r²SCAN run on Cd2Hg2ZnTe5 (R3m, #160) (remark: doubtful: the gap is so narrow that the bands may be inverted) finished: electron band mass = 0.03 m_e